First-principles data

| compound | space group | functional | conventional cell volume (12 atoms) [Å³] | volume per atom [Å³] |
|---|---|---|---|---|
| monoclinic Ba4PtPd | C2/m | hybrid DFT (HSE06) | 562.0 | 46.84 |